[dielectric-dependent PBE0] Hf₀.₅Mg₀.₅O₁.₂₉N₀.₁₄/3C-SiC heterojunction (remark: a learned potential made the glass; this method failed its lab check): calculated energy gap of the insulator = 5.290 eV
[PBEsol] NbRhCo4 (F-43m), spins parallel (remark: doubtful): net spin moment = 0.93 μ_B/atom
[r²SCAN] Ba₃Bi₄O₁₂ (Im3̄m): unscreened plasma energy of the conduction electrons = 3.12 eV, position of the lowest plasmon resonance = 1.66 eV, transparency bandwidth above the plasmon resonance = 0.23 eV, solar energy absorption of an opaque layer = 61 %, visible light transmittance of a 10 nm film = 84 %, average interband ε₂ between 800 and 2500 nm = 4.1
[TM] ZrHfSi (I4/mmm): E_f = -0.75 eV per atom
[BEEF-vdW] tetragonal TiRh: E_f = -0.73 eV per atom [experiment: TiRh (phase not stated): formation enthalpy = -0.741 eV/atom (calorimetry at 1400 K, high-temperature mixing calorimetry)]
[r²SCAN+rVV10] rhombohedral GeSb₂Te₄ (0001) on top of β-PbF₂ (111): work of separation = 0.348 J/m^2, shortest nearest-neighbor distance across the interface = 3.54 Å, interface dipole barrier = -0.0123 eV
[HSE06] AlN (aluminium nitride), germanium–lithium defect pair (Ge_Al–Li_Al) (remark: another spin is within 0.1 eV): M_tot (q = +1) = 2 μ_B
[r²SCAN] Fe₁₄AlSi (P4/mmm): B0 = 171 GPa